Q: What does r2SCAN+U give for FeO4Sr (space group Pnma, no. 62)?
A: The computed direct gap Eg^dir is 1.88 eV.

Q: What does r²SCAN give for InLa3Mg2 (space group P-3m1, no. 164)?
A: The mean atomic volume is 31.2 Å3/atom.

Q: What does r2SCAN+U give for Co2F7 (space group C2/c, no. 15)?
A: The net spin moment is 0.00 Bohr magnetons per atom.

Q: What does r2SCAN+rVV10 give for CoSnY (space group P-62m, no. 189)?
A: The max. atomic moment is 1.46 μ_B, the saturation magnetization is 0.00 T, the spin polarization ratio at the Fermi energy (absolute value) is 0.0 % and the E(lowest non-FM order) − E(FM) is -6.5 meV per magnetic atom.

Q: What does r2SCANh give for Mg2N2Zn (space group P63/mmc, no. 194)?
A: The net spin moment is 0.00 Bohr magnetons per atom.

Q: What does RPBE give for the (120) Ni2P2ScTa surface (space group Pmn21, no. 31)?
A: The DFT-RPBE NH3 dissociation barrier starting from the gas-phase molecule is 0.17 eV, the dissociation barrier of adsorbed NH3 (RPBE) is 1.11 eV, the RPBE transition-state energy for NH3 dissociation is 0.17 eV, the non-dissociative NH3 adsorption energy with the RPBE functional is -0.94 eV and the dissociative chemisorption energy of NH3 with fragments on neighbouring sites at the RPBE level is -1.35 eV.

Q: What does PBE give for H7K2Si (space group R-3m, no. 166)?
A: The net spin moment is 0.00 Bohr magnetons per atom.

Task: estimate the r²SCAN result for Cu3F4H2O2 (space group P21/c, no. 14).
Answer: E_form -1.46 eV/atom

Task: estimate the Boltzmann equation in r2SCAN+D4 result for La2SiCl2 (space group R-3m) (temperature: 300).
Answer: average κL at 300 K (BTE, r2SCAN) 5.46 W m-1 K-1

Task: estimate the r²SCAN result for B4TaU (space group P6/mmm, no. 191).
Answer: theoretical density 12.66 g/cc, energy above the lowest-energy combination of other phases -99 meV/atom, cohesion energy 7.14 eV/atom and DOS at the Fermi level 0.36 per eV per atom

Q: What does r2SCAN+U give for CaLa2NiO6 (space group P21/c)?
A: The computed direct gap Eg^dir is 2.22 eV.

Task: estimate the r2SCAN with independent particles and HSE06's gap, at 589 nm result for Nb2O7Ti (space group Cm, no. 8).
Answer: birefringence at 589 nm (if below the direct band gap) 0.025 and refractive index n at 589 nm (below the direct band gap) 2.28